DFT results

With PBEsol, we obtain for La2Lu2Te2SeS (P2/m, no. 10) a formation energy of -1.6 eV per atom.
Calculations on KNiScS3 (P21/m) with r2SCAN yield a mean electron effective mass of 2.70 electron masses.
With r2SCAN, we obtain for Ca3(O3)(SeO3)3 (P1, no. 1) a density of 3.25 g/cm³ and a cohesive energy of 4.22 eV/atom. In experiments on Ca3(O3)(SeO3)3 (tetragonal, I41/a), the density is 3.93 g/cm³.
Calculations on Sr2RuCdO6 (C2/m) with PBEsol yield a net magnetic moment of 0.2 μB per atom.